DFT results

Compound; Symmetry; Method; States at the Fermi level [per eV per atom]
LaY2InN; P4/mmm; r²SCAN; 0.41
manganese palladium germanide MnPd3Ge2; Pnma, No. 62; r²SCAN; 0.29
Sc-Ni-Ir-Sn compound ScNiIrSn; F-43m, No. 216; r²SCAN; 0.45
zirconium niobium carbide ZrNb2C3; Immm, No. 71; r²SCAN; 0.31
lithium palladium phosphide Li2Pd3P; R-3m, No. 166; r²SCAN; 0.29
Ni-Au-Zn compound Ni2AuZn8; C2/m, No. 12; r²SCAN; 0.29
V-Mn-Ir-Ga compound VMnIrGa; I-4m2, No. 119; r²SCAN; 0.55
Ni-Ga compound Ni3Ga2; R-3m, No. 166; r²SCAN; 0.36
Mg-Co-In compound MgCo3In2; P4/mmm, No. 123; r²SCAN; 0.39
cerium nickel germanide Ce3NiGe2; Pnma, No. 62; r²SCAN; 0.83
Ca-Y-Mg compound CaY3Mg8; P3m1, No. 156; r²SCAN; 0.76
barium copper aluminum germanide Ba2Cu3AlGe4; P-4m2, No. 115; r²SCAN; 0.39